Computed values

half-Heusler NiZnSb | r2SCAN | Ni-projected mean phonon frequency 180 cm⁻¹ | Zn-projected mean phonon frequency 130 cm⁻¹ | Sb-projected mean phonon frequency 133 cm⁻¹
Zr₃GeAs₂ in Immm | r2SCAN | elastic constant C11 210 GPa | elastic constant C12 36.7 GPa | elastic constant C13 121 GPa | elastic constant C22 298 GPa | elastic constant C23 37.3 GPa | elastic constant C33 208 GPa
CsHgF₃(100) (Pm3̄m)/LuN(100) (Fm3̄m) heterojunction | r2SCAN+rVV10 with HSE06 band edges | valence-band edge of CsHgF₃ above that of LuN -1.90 eV | conduction-band edge of CsHgF₃ above that of LuN -0.63 eV
Mo₂Ir₃Au₃ in Pmmn | r2SCAN | formation enthalpy 0.1 eV atom⁻¹